According to HSE03, α-ferric oxide in R-3c, No. 167 (remark: doubtful: the run may have ended in a false, metastable or unconverged electronic or spin state) has a calculated minimum direct energy gap of 2.951 eV and a maximum local spin moment of 4.174 Bohr magnetons. As measured, it has a smallest direct gap of 2.58 eV (corundum, photoelectrochemical spectral response) and an ordered moment of 5 μB (α, corundum, for Fe, approximate, neutron diffraction). At the PBE0@PBE level, rhombohedral aluminum fluoride shows a calculated minimum direct energy gap of 11.06 eV. As measured, AlF3 (R-3c) has a band gap of 11.0 eV (approximate value).